Computed values

With r²SCAN+rVV10, we obtain for Pt3Sn (111) on a WO3 (−101) substrate a spacing of 2.17 Å.
Calculations on Rh(001) on SiC(10−10) (4H structure) with r²SCAN+rVV10 yield a spacing of 1.59 Å.
Calculations on Ru (0001) on a WB (110) substrate with r²SCAN+rVV10 yield a spacing of 1.71 Å.
With r²SCAN+rVV10, we obtain for Hf (0001) on a NiSi2 (111) substrate a spacing of 1.96 Å.
With r²SCAN+rVV10, we obtain for Ta (110) on a polar orthorhombic hafnia-type ZrO2 (110) substrate a spacing of 1.43 Å.
With r²SCAN+rVV10, we obtain for Os (0001) on a V-ended V2AlC (0001) substrate a spacing of 2.18 Å.
Calculations on Rh (111) on a Hf-ended SrHfO3 (101) substrate with r²SCAN+rVV10 yield a spacing of 2.15 Å.